r2SCAN meta-GGA run on BaLaGe [Pnma] finished: conventional cell volume (Z = 4) = 412.7 Å³